DD-RSH-CAM predicts that a substitutional vanadium impurity at the Si site in alpha-trisilicon tetranitride (P31c) (Wyckoff 6c, x = 0.08, y = 0.51, z = 0) has a (0/+) level's depth below the conduction band minimum of 6.21 eV, a (−/0) level relative to the valence band maximum of 3.08 eV, a (−/0) level's depth below the conduction band minimum of 4.22 eV and a (2−/−) level relative to the valence band maximum of 5.98 eV.

r²SCAN with HSE06 band edges predicts that N_O in MgGe2O5 (P-1) (crystallographic site 2i, (x, y, z) = (0.41, 0.2, 0.0)) has a (2+/3+) level's depth below the conduction band minimum of 3.92 eV, a (+/2+) level relative to the valence band maximum of 0.98 eV, a (+/2+) level's depth below the conduction band minimum of 3.68 eV, a (0/+) level relative to the valence band maximum of 1.73 eV and a (0/+) level's depth below the conduction band minimum of 2.93 eV.